First-principles data

Within GGA-PBEsol, Al<sub>2</sub>ZrO<sub>5</sub> in Cmcm (remark: without LO-TO splitting) is found to have a top optical phonon of 837 cm-1.

Within PET-OMAD-S (machine-learned potential), In<sub>2</sub>AlN<sub>3</sub> in Fmm2 (remark: without LO-TO splitting) is found to have a top optical phonon of 679 cm-1.

Within GGA-PBEsol, BaCd<sub>2</sub>AgZn in I4mm (remark: without LO-TO splitting) is found to have a top optical phonon of 151 cm-1.

Within HSE, Pt<sub>4</sub>Si<sub>3</sub>Ge in Pm (ε_[001] = -3%, uniaxial) (remark: without LO-TO splitting) is found to have a top optical phonon of 411 cm-1.

Within GGA-PBEsol, La<sub>6</sub>Sn<sub>3</sub>O<sub>2</sub> in I4/mmm (remark: without LO-TO splitting) is found to have a top optical phonon of 286 cm-1.

Within r2SCAN+U+rVV10, CH<sub>2</sub>CoO<sub>3</sub> in R-3 (remark: without LO-TO splitting) is found to have a top optical phonon of 3633 cm-1.

NaLiMgS<sub>2</sub> in P3m1 was studied in GGA-PBEsol (remark: doubtful; without LO-TO splitting), where its top optical phonon equals 407 cm-1.

Ga<sub>3</sub>AlSbN<sub>3</sub> in Pm was studied in MACE-MPA-0 (machine-learned potential) (remark: without LO-TO splitting), where its top optical phonon equals 618 cm-1.

Ti<sub>2</sub>NbSb in P4/mmm was studied in MACE-MPA-0 (machine-learned potential) (remark: without LO-TO splitting), where its top optical phonon equals 197 cm-1.

orthorhombic Pr<sub>2</sub>NiO<sub>4</sub> in Cmce was studied in r2SCAN+U (remark: has imaginary modes; without LO-TO splitting), where its top optical phonon equals 708 cm-1.

Within MACE-MPA-0 (machine-learned potential), LuScTi<sub>4</sub>Co<sub>6</sub> in I4/mmm (at 2.5 gigapascals) (remark: without LO-TO splitting) is found to have a top optical phonon of 288 cm-1.

BaNb2O6 in C2/m (-2.4% uniaxial strain along [001]) was studied in HSE (remark: without LO-TO splitting), where its top optical phonon equals 881 cm-1.